DFT results

intermetallic LaNiCuGa (R3m, no. 160) | DFT-PBEsol | cell volume (hexagonal axes): 220.1 Å³ | number of atoms in the cell: 12 | volume per atom: 18.34 Å³
In$_{4}$PSb$_{2}$As (Pm, no. 6) | MACE-MPA-0 (machine-learned potential) | conventional cell volume: 254.2 Å³ | number of formula units Z: 1
tantalum aluminum carbide Ta$_{4}$AlC$_{5}$ (I4/m, no. 87) | DFT-PBE | unit-cell volume: 218.6 Å³ | number of formula units Z: 2 | volume per atom: 10.93 Å³
Cs$_{2}$SnI$_{6}$ double perovskite | optB88-vdW | volume of the unit cell: 1635 Å³ | number of atoms in the cell: 36 | volume per atom: 45.42 Å³
cobalt platinum silicide Co$_{2}$Pt$_{3}$Si$_{10}$ (I4/mmm, no. 139) | DFT-PBEsol | conventional cell volume (30 atoms): 433.7 Å³ | volume per atom: 14.46 Å³
In2Si2O7 (C2/m) | DFT-r2SCAN | unit cell volume (Z = 2): 264.7 Å³
intermetallic CoPtNi$_{3}$Al$_{3}$ (Amm2, no. 38) | SOGGA | unit-cell volume (16 atoms): 189.5 Å³
InGaAsSb (I-4m2) | PET-OMAD-S (machine-learned potential) | volume of the conventional unit cell (32 atoms): 908.6 Å³